DFT results

We ran DFT (PBE) on a (11$\bar{2}$0) slab of AuSbTe$_{2}$ [R3m, No. 160] (thickness t = 4.1 Å) and found that its E$_{vac}$ − E$_{CBM}$ is 3.88 eV. When TiTaCu$_{2}$ [Pmmm, No. 47] is calculated with PET-OMat-S (machine-learned potential), the min. optical phonon freq. at Γ (imag. as negative) is 101.5 cm-1. We ran vdW-DF3-opt2 on Cs$_{2}$F [P$\bar{3}$m1, No. 164] and found that its calculated band-gap energy is 0.00 eV. We ran HSE06 hybrid DFT on SrAl$_{2}$Si$_{2}$O$_{8}$ (strontium aluminosilicate) [P$\bar{3}$, No. 147] and found that its calculated minimum direct energy gap is 6.83 eV. When Lu$_{3}$PdAg$_{2}$Al$_{3}$ [P$\bar{6}$2m, No. 189] is calculated with r2SCAN meta-GGA, the volume per atom is 19.8 Å^3/atom. We ran r2SCAN meta-GGA on LaNi2Si2 [I4/mmm] and found that its density of states within about 0.2 eV of the Fermi energy is 0.723 states/eV per atom, its unscreened plasma energy averaged over polarisation directions is 4.626 eV, its in-plane Drude plasma frequency is 4.342 eV, its Drude plasma energy ħω_p along the c axis is 5.148 eV, its orientation-averaged ρλ product is 11.88 10⁻¹⁶ Ω m² and its resistivity–mean free path product in the basal plane is 12.54 10⁻¹⁶ Ω m². When As2PTe3I3 [P31m] is calculated with r2SCAN meta-GGA, the electron DOS mass is 1.96 m0, the electron effective mass in the lightest direction is 0.40 m0, the heaviest principal electron mass is 0.65 m0, the splitting between the lowest and next conduction bands at the conduction band minimum is 0.66 eV, the m*$_{DOS}$,h is 2.69 m0 and the lowest hole effective mass in any crystal direction is 0.49 m0. We ran HSE06@PBE on Cd$_{2}$SSe [P$\bar{4}$m2, No. 115] (+1% strain applied along the [001] axis) and found that its calculated band-gap energy is 1.61 eV.